r²SCAN predicts that pyrochlore Y$_2$Rh$_2$O$_7$ has a site-resolved magnetic moment (Rh) of 0.55 μB.
r²SCAN gives Cu2 Sc2 Zn1 in Immm a site-resolved magnetic moment (Sc) of 0.05 μB.
r²SCAN+rVV10 gives Cl6 K1 La1 Pu1 in P$\bar{3}$1c a site-resolved magnetic moment (La) of 0.09 μB and a site-resolved magnetic moment (Pu) of 5.34 μB.
r²SCAN predicts that Fr1 K1 N4 in I4$_1$/amd has a site-resolved magnetic moment (N) of 0.11 μB.
r²SCAN predicts that Eu1 O6 Pt1 Sr2 in P2$_1$/c has a site-resolved magnetic moment (Eu) of 5.89 μB and a site-resolved magnetic moment (Pt) of -0.32 μB.
r²SCAN gives Cr23C6-type Co$_{23}$B$_6$ a site-resolved magnetic moment (B) of -0.11 μB.
r²SCAN+U+rVV10 gives Cl7 Cr1 Rb3 in P4/mbm a site-resolved magnetic moment (Cr) of 2.43 μB.
r²SCAN gives Mn1 Pd15 Zn4 in P4/mmm a site-resolved magnetic moment (Mn) of 4.14 μB.